formula; method; p-type pinning level above the G0W0 valence band edge [eV]; n-type doping limit below the G0W0 CBM [eV]
betaII-trilithium vanadate; r²SCAN for the defects, against the other code's G0W0 band edges; 1.98; 0.08